Co₂PtNi in No. 51 | EAM (force field) | volume of the unit cell (Z = 2) 94.32 Å³